Computed values

When NaGaPH in P3m1 is calculated with LDA, the cell volume is 65.72 Å³ and the number of formula units Z is 1.

We ran r²SCAN on CuAsSe2 in Pna21 and found that its cell volume is 380.2 Å³, its number of formula units Z is 4 and its volume per atom is 23.77 Å³.

We ran PBEsol on intermetallic Ta3Nb in Fm-3m and found that its cell volume is 282.1 Å³ and its number of formula units Z is 4.

When silver calcium chloride (Ag2CaCl4) in C2/m is calculated with GFN1-xTB (tight binding) (remark: doubtful: it relaxed to a cell whose proportions differ from the given one's by over 8%), the cell volume is 327.3 Å³ and the number of atoms in the cell is 14.